Formula; Space group; Theory; Result
ordered Mg0.25Cd0.25Zn0.5Se0.25S0.75; Cm; r2SCAN+D3(BJ)-ATM; "volume of the conventional unit cell (16 atoms) 355.4 Å³; volume per atom 22.21 Å³"
ordered K0.5Li0.5O; Cmme; r2SCANh; "unit cell volume 197.8 Å³; number of atoms in the cell 16"
Rb5Lu(O2)4; I222; DFT (r2SCAN); "unit cell volume 610.7 Å³; number of formula units Z 2"
cubic Li2S; -; revPBE+D3; unit-cell volume (12 atoms) 166.3 Å³
BaSrCo2O6; P4/mmm; DFT (r2SCAN); "volume of the unit cell 115.3 Å³; number of formula units Z 1"
MnPt3O8; P2/m; hybrid DFT (HSE06); "unit-cell volume (48 atoms) 603.8 Å³; volume per atom 12.58 Å³"
EuAgP; P6_3/mmc; DFT (r2SCAN); unit cell volume (Z = 2) 132.8 Å³
LaAg; Pm-3m; DFT (PBEsol); "conventional cell volume 52.91 Å³; number of atoms in the cell 2"
CsInS2; I-42d; PET-OMAD-S (machine-learned potential); "unit-cell volume 501.1 Å³; number of formula units Z 4"
FePd10B3; Fm-3m; DFT (r2SCAN); "unit cell volume 1488 Å³; number of formula units Z 8"
MgCu2SiS3Se; Cm; DFT (PBEsol); "unit-cell volume 304.2 Å³; number of formula units Z 2"
AuVTe4; P2/m; r2SCAN+rVV10; "unit cell volume 166.7 Å³; number of formula units Z 1; volume per atom 27.78 Å³"